Calculated properties

tetragonal VNi₁₄Pt (P4/mmm) by r2SCAN+SOC → spin magnetization 0.46 T